Computed values

## trigonal Cl6MnSbTl in P312, #149
r2SCAN+U+rVV10 results
Bader volume averaged over Tl sites: 32.6 Å³
Bader volume averaged over Mn sites: 11.4 Å³
Bader volume averaged over Sb sites: 18.7 Å³
Bader volume averaged over Cl sites: 32.8 Å³

## CoFeRhSe4 in P4122
r²SCAN results
Bader volume averaged over Co sites: 10.4 Å³
Bader volume averaged over Fe sites: 14.8 Å³
Bader volume averaged over Rh sites: 15.4 Å³
Bader volume averaged over Se sites: 23.3 Å³

## InGeTaS5 in P-1
r²SCAN results
Bader volume averaged over In sites: 30.8 Å³
Bader volume averaged over Ge sites: 12.4 Å³
Bader volume averaged over Ta sites: 12.1 Å³
Bader volume averaged over S sites: 28.4 Å³

## triclinic Cl6MnPbTl2 in P-1, #2
r2SCAN+U+rVV10 results
Bader volume averaged over Tl sites: 33.1 Å³
Bader volume averaged over Pb sites: 23.3 Å³
Bader volume averaged over Mn sites: 11.1 Å³
Bader volume averaged over Cl sites: 30.5 Å³

## monoclinic Ba4O12Pu3Sc in C2/m, #12
r2SCAN+U results
Bader volume averaged over Ba sites: 23.8 Å³
Bader volume averaged over Sc sites: 8.7 Å³
Bader volume averaged over Pu sites: 15.0 Å³
Bader volume averaged over O sites: 14.6 Å³

## triclinic Bi2O9Se2 in P-1, #2
r²SCAN results
Bader volume averaged over Bi sites: 18.9 Å³
Bader volume averaged over Se sites: 8.2 Å³
Bader volume averaged over O sites: 15.4 Å³

## monoclinic Cu2K2S4U in C2/m, #12
r²SCAN results
Bader volume averaged over K sites: 21.0 Å³
Bader volume averaged over Cu sites: 13.1 Å³
Bader volume averaged over U sites: 19.3 Å³
Bader volume averaged over S sites: 28.5 Å³

## wolframite-type scandium tantalate
r²SCAN results
Bader volume averaged over Sc sites: 8.4 Å³
Bader volume averaged over Ta sites: 9.1 Å³
Bader volume averaged over O sites: 13.1 Å³

## Li4Y3BiS8 in R-3m
r²SCAN results
Bader volume averaged over Li sites: 4.0 Å³
Bader volume averaged over Y sites: 14.2 Å³
Bader volume averaged over Bi sites: 20.6 Å³
Bader volume averaged over S sites: 31.6 Å³

## In2GaCrO6 in R3
r2SCAN+U results
Bader volume averaged over In sites: 11.8 Å³
Bader volume averaged over Ga sites: 7.1 Å³
Bader volume averaged over Cr sites: 7.8 Å³
Bader volume averaged over O sites: 11.9 Å³

## Rh3SeI7 in P3m1
r2SCAN+rVV10 results
Bader volume averaged over Rh sites: 16.4 Å³
Bader volume averaged over Se sites: 26.3 Å³
Bader volume averaged over I sites: 35.8 Å³

## hexagonal CrPSc in P-62m, #189
r²SCAN results
Bader volume averaged over Sc sites: 10.5 Å³
Bader volume averaged over Cr sites: 13.3 Å³
Bader volume averaged over P sites: 21.4 Å³

## Y2RhTe in R3m
r2SCAN+rVV10 results
Bader volume averaged over Y sites: 16.4 Å³
Bader volume averaged over Rh sites: 32.5 Å³
Bader volume averaged over Te sites: 39.6 Å³

## Sc5Ni2Ru in I4/mcm
r²SCAN results
Bader volume averaged over Sc sites: 12.6 Å³
Bader volume averaged over Ni sites: 23.2 Å³
Bader volume averaged over Ru sites: 38.1 Å³

## orthorhombic PaPtRbS3 in Cmcm, #63
r2SCAN+rVV10 results
Bader volume averaged over Rb sites: 25.9 Å³
Bader volume averaged over Pt sites: 21.2 Å³
Bader volume averaged over Pa sites: 18.5 Å³
Bader volume averaged over S sites: 26.4 Å³

## orthorhombic Ca2Cu3O5 in Immm, #71
r2SCAN+U results
Bader volume averaged over Ca sites: 11.2 Å³
Bader volume averaged over Cu sites: 10.1 Å³
Bader volume averaged over O sites: 12.0 Å³

## Nb2Rh2SnGe in Pm
r²SCAN results
Bader volume averaged over Nb sites: 15.1 Å³
Bader volume averaged over Rh sites: 20.6 Å³
Bader volume averaged over Sn sites: 21.1 Å³
Bader volume averaged over Ge sites: 18.6 Å³

## Sr6N3H2I in P-3m1
r²SCAN results
Bader volume averaged over Sr sites: 20.1 Å³
Bader volume averaged over N sites: 22.7 Å³
Bader volume averaged over H sites: 17.7 Å³
Bader volume averaged over I sites: 42.1 Å³

## hexagonal C15La12Mn5 in P-62m, #189
r²SCAN results
Bader volume averaged over La sites: 21.9 Å³
Bader volume averaged over Mn sites: 14.9 Å³
Bader volume averaged over C sites: 15.4 Å³

## NaTlMgBr4 in P21/m
r2SCAN+rVV10 results
Bader volume averaged over Na sites: 10.5 Å³
Bader volume averaged over Tl sites: 32.3 Å³
Bader volume averaged over Mg sites: 6.2 Å³
Bader volume averaged over Br sites: 42.0 Å³

## orthorhombic Cs2ScTe3 in Cmcm, #63
r2SCAN+rVV10 results
Bader volume averaged over Cs sites: 41.5 Å³
Bader volume averaged over Sc sites: 12.8 Å³
Bader volume averaged over Te sites: 53.4 Å³

## orthorhombic B4DyFe in Pbam, #55
r²SCAN results
Bader volume averaged over Dy sites: 13.2 Å³
Bader volume averaged over Fe sites: 9.8 Å³
Bader volume averaged over B sites: 8.6 Å³

## LaNi4In6 in I-42m
r²SCAN results
Bader volume averaged over La sites: 22.7 Å³
Bader volume averaged over Ni sites: 15.1 Å³
Bader volume averaged over In sites: 22.1 Å³

## cubic AlPdY4 in F-43m, #216
r²SCAN results
Bader volume averaged over Y sites: 21.5 Å³
Bader volume averaged over Pd sites: 35.3 Å³
Bader volume averaged over Al sites: 34.3 Å³

## KZnAlF6 in Pnma
r²SCAN results
Bader volume averaged over K sites: 20.6 Å³
Bader volume averaged over Zn sites: 8.6 Å³
Bader volume averaged over Al sites: 3.0 Å³
Bader volume averaged over F sites: 13.8 Å³

## orthorhombic Ga2MnO8W in Cmmm, #65
r2SCAN+U results
Bader volume averaged over Mn sites: 6.8 Å³
Bader volume averaged over Ga sites: 6.9 Å³
Bader volume averaged over W sites: 8.4 Å³
Bader volume averaged over O sites: 11.7 Å³

## orthorhombic AgCuZn in Imm2, #44
r²SCAN results
Bader volume averaged over Cu sites: 12.7 Å³
Bader volume averaged over Ag sites: 17.0 Å³
Bader volume averaged over Zn sites: 12.5 Å³

## orthorhombic CaHf2N4Sc in Imma, #74
r²SCAN results
Bader volume averaged over Ca sites: 10.6 Å³
Bader volume averaged over Sc sites: 9.5 Å³
Bader volume averaged over Hf sites: 10.8 Å³
Bader volume averaged over N sites: 13.9 Å³

## Sr2In3Sn2 in C2/m
r²SCAN results
Bader volume averaged over Sr sites: 21.5 Å³
Bader volume averaged over In sites: 31.4 Å³
Bader volume averaged over Sn sites: 36.4 Å³

## BaAgScS3 in P21/m
r²SCAN results
Bader volume averaged over Ag sites: 18.1 Å³
Bader volume averaged over Ba sites: 26.2 Å³
Bader volume averaged over Sc sites: 10.4 Å³
Bader volume averaged over S sites: 28.4 Å³

## Sc3MgGa2 in P4/mmm
r²SCAN results
Bader volume averaged over Sc sites: 13.8 Å³
Bader volume averaged over Mg sites: 13.9 Å³
Bader volume averaged over Ga sites: 28.4 Å³

## monoclinic Ba4Fe2MoO12W in C2, #5
r2SCAN+U results
Bader volume averaged over Ba sites: 21.3 Å³
Bader volume averaged over Fe sites: 9.3 Å³
Bader volume averaged over W sites: 8.4 Å³
Bader volume averaged over Mo sites: 8.3 Å³
Bader volume averaged over O sites: 12.5 Å³